## rhombohedral chromium oxide Cr5O12 (space group R-3, rhombohedral), double counting: following, bands: r2scan, kelvin: 600, wavelength: 633
r²SCAN+DMFT at 600 K with no U on the anions results
PM-state gap in the DMFT optical-response calculation: 1.3 eV
DMFT reflectance at 633 nm: 24 %
absorption coefficient at a wavelength of 633 nm from dynamical mean-field theory: 15.9 per μm
photon energy at which an insulator's DMFT absorption coefficient reaches 5 μm⁻¹: 1.5 eV
solar-weighted absorptance of the 200-nm-thick insulator film from dynamical mean-field theory: 63 %